Calculated properties

HISS run on monoclinic Hg2Cd2SSe3 (Pm) finished: calculated bandgap = 1.1 eV
r2SCAN+SOC run on monoclinic SrRaSTe (P2_1/m), Pm order with 50% unlike pairs (remark: doubtful: it includes the strain energy of another functional's geometry) finished: ΔE relative to the R3m configuration = -2.764 meV atom⁻¹
GW (G0W0@r2SCAN) run on cubic TaCoSr2O6 (Fm-3m) finished: renormalisation factor Z at the valence-band maximum = 0.70, quasiparticle renormalization factor Z at the CBM = 0.71
r2SCAN + spin-orbit coupling run on orthorhombic TaBa2O3N (Cmcm) finished: intrinsic σ/τ at 900 K = 0.0025 ×10¹⁸ per Ω m s
r2SCAN+U run on PbFe2(AsO4)2(OH)2 (C2/m), at 300 K finished: lattice thermal conductivity = 2.1 W/(m·K), k_L (no isotope scattering) = 2.1 W/(m·K), phonon thermal conductivity for a grain size of 100 nm = 1.7 W/(m·K), lattice component of thermal diffusivity = 0.84 mm²/s, C_V per unit volume = 2.47 MJ/(m³ K)
r2SCAN+rVV10 with HSE06 band edges run on orthorhombic AgLaBaSe2S (Cmcm), La monovacancy (VLa), in the growth that favours it most (remark: further charges may be stable) finished: formation energy ΔE_f with the Fermi level at the center of the bandgap = 1.73 eV
r²SCAN run on tetragonal GaRhRuV (P4mm) finished: magnetic moment = 0.3 Bohr magnetons per atom
PET-OMat-S (machine-learned potential) run on monoclinic Ni5CoFe2 (P2/m) finished: B_0 = 184 GPa
r²SCAN run on tetragonal Sn3PdBa(101) surface (I4mm), top layer Sn, then Pd finished: workfunction = 4.5 eV
PBEsol on HSE06 bands run on chalcopyrite AlCuS2, electrons in the conduction band finished: highest phonon energy ħω_max = 61 meV
r2SCAN with HSE06 band edges run on scheelite VLuO4, antisite vanadium on the Lu sublattice (remark: further charges may be stable) finished: number of singly occupied orbitals in the +2 charge state = 0.00, number of singly occupied orbitals in the +1 charge state = 1, number of singly occupied orbitals in the 0 charge state = 2, number of singly occupied orbitals in the -1 charge state = 3
r2SCAN+U shifted to the HSE06 gap run on tetragonal UK5Br8 (I-4) finished: direct-transition absorption onset at α = 1 × 10⁴ cm⁻¹ = 3.67 eV, calculated excess of the optical onset over the energy gap = 0.16 eV, direct-transition absorption onset at α = 10 × 10⁴ cm⁻¹ = 6.08 eV, α_dir(589 nm) = 0.00 per μm, η_max of an ideal 0.5 μm thick solar cell (direct transitions only) = 0.6 %
r²SCAN run on orthorhombic GaNiEr (Pnma) finished: 11 component of the elastic stiffness tensor in Voigt notation = 152 GPa, 12 component of the elastic stiffness tensor in Voigt notation = 49.8 GPa, 13 component of the elastic stiffness tensor in Voigt notation = 81.8 GPa, 22 component of the elastic stiffness tensor in Voigt notation = 180 GPa, 23 component of the elastic stiffness tensor in Voigt notation = 104 GPa, 33 component of the elastic stiffness tensor in Voigt notation = 151 GPa
r2SCAN+D4 run on orthorhombic AgCs2As (Cmcm) finished: lowest zone-center optical phonon frequency (negative if imaginary) = 38.47 1/cm, orientationally averaged electronic relative permittivity ε_r,∞ = 6.231, directionally averaged long-wavelength refractive index = 2.496
r²SCAN run on orthorhombic InZnBa3 (Pmc2_1) finished: V/N = 43 Å³ per atom
r²SCAN run on tetragonal SnZn4Pt15 (P4/mmm) finished: imaginary part of the interband dielectric function at 3 eV = 14, imaginary part of the interband dielectric function at 5 eV = 6.0
r²SCAN run on rhombohedral Sr6CdHfB6O18 (R-3) finished: V/N = 13 Å³ per atom
r2SCAN+rVV10 run on Fm-3m Al(100) on Pnma Nb2C(100), fit 3 finished: work of separation per unit area = 3.79 J m-2, shortest nearest-neighbor distance across the interface = 2.07 angstrom, work function difference (film minus the substrate) = 0.985 eV
r²SCAN run on rhombohedral ZnNi2Sr (R-3m) (remark: metallic, and in good metals electrons carry most of the heat) finished: Pugh's ratio B/G = 2.23, longitudinal speed of sound = 4.38 km/s, shear sound velocity = 2.32 km/s, mean acoustic wave velocity = 2.59 km/s, Debye temperature θ_D = 288 K, minimum phonon thermal conductivity = 0.70 W/(m·K)
r2SCAN+rVV10 run on Hg3GaBr (C2) finished: Hg-5d N(E_F) per eV per Hg atom = 0.010, Ga-4s N(E_F) per eV per Ga atom = 0.12, Ga-4p N(E_F) per eV per Ga atom = 0.36, Br-4p N(E_F) per eV per Br atom = 0.078
r2SCAN+U run on triclinic CuFe2As2O10H2 (P-1) (remark: without LO-TO splitting) finished: highest optical phonon frequency at Γ = 3582 1/cm
r²SCAN run on orthorhombic TiGeSi (Cmcm), spin-orbit: if heavy finished: logarithmic average phonon frequency ω_log in r2SCAN, including any spin-orbit correction = 26.2 meV, product λ⟨ω²⟩ of EPC constant and mean square phonon frequency = 207 meV²
PBEsol + spin-orbit coupling run on orthorhombic WTa (Imma) finished: T_c (μ* = 0.10) = 0.13 K, T_c (μ* = 0.16) = 0.00 K
r²SCAN run on Sc6Zn2Al (Immm) finished: bulk resistivity times mean free path along the axis where the product is largest = 43.2 ×10⁻¹⁶ Ω m²
optB88-vdW run on monoclinic WSnS4 (P2/m) finished: electronic density of states near the Fermi level (within about 0.2 eV) = 0.228 states/eV per atom, Voigt–Reuss–Hill shear modulus = 26.49 GPa, Young's modulus E in the Hill approximation = 64.80 GPa, ν_H = 0.223
PET-OMat-S (machine-learned potential) run on orthorhombic PtSc3 (Cmcm) finished: lowest zone-center optical phonon frequency (negative if imaginary) = 62.65 1/cm
PBEsol+DMFT run on orthorhombic TiLaO3 finished: largest persistent d-electron local moment in the paramagnet = 0.432 μ_B, largest instantaneous d-shell moment m_inst = 1.349 μ_B
r2SCAN+rVV10 run on RbNa4I5 (C2/m) finished: average net Bader charge per Rb atom = 0.80 e, average net Bader charge per Na atom = 0.87 e, average net Bader charge per I atom = -0.86 e
r²SCAN run on monoclinic Hf4Ca4O11 (Pm), at 600 K finished: third-order anharmonic force in classically sampled thermal configurations as a percent of the harmonic force = 22, Γ_4ph as a percentage of Γ_total for heat-carrying phonons = 20, tunnelling contribution as a percentage of thermal conductivity = 38
r2SCAN+U run on triclinic Cr2SrBa2O8 (P1) finished: 24 component of the elastic stiffness tensor in Voigt notation = 8.0 GPa, 25 component of the elastic stiffness tensor in Voigt notation = 3.3 GPa, 26 component of the elastic stiffness tensor in Voigt notation = 1.3 GPa, 34 component of the elastic stiffness tensor in Voigt notation = 2.5 GPa, 35 component of the elastic stiffness tensor in Voigt notation = -1.0 GPa, 36 component of the elastic stiffness tensor in Voigt notation = 0.6 GPa
r2SCAN+U run on MgVF6 (P-1) (remark: without LO-TO splitting) finished: highest optical phonon frequency at Γ = 661 1/cm
HSE run on triclinic C18H17NO (P-1) finished: calculated bandgap = 4.3 eV